First-principles data

DFT-PBEsol predicts that TaMoN (P3m1) has a direction-averaged ρλ of 6.826 10⁻¹⁶ Ω m², a ρλ figure of merit for basal-plane transport of 7.365 10⁻¹⁶ Ω m², a c-axis resistivity–mean free path product of 5.955 10⁻¹⁶ Ω m², an isotropic Poisson ratio (VRH) of 0.338, a longitudinal sound speed in the polycrystalline material of 5.747 km s⁻¹ and a polycrystalline transverse sound velocity of 2.844 km s⁻¹.

r²SCAN+rVV10 predicts that MoTe2 (Pmn2_1) has a signed spin polarisation of the current (majority +, minority −) of 0.0 %, a v_F (rms) of 2.19 10⁵ m/s, a smallest principal plasma frequency of 0.85 eV, a resistivity scaling figure of merit ρ_0 × λ of 112.1 10⁻¹⁶ Ω m², a ρλ figure of merit along the optimum axis of 98.6 10⁻¹⁶ Ω m² and a ρ × λ (worst-case axis) of 138.5 10⁻¹⁶ Ω m².

PBE+D3(BJ) gives an atomically thin sheet of MoSeTe (P6_3mc) (2L) a cleavage energy E_cl of 0.65 J m-2.

PET-OMat-S (machine-learned potential) predicts that Ru3Pt (Pm-3m) has an enthalpy of formation of 0.07 eV atom⁻¹.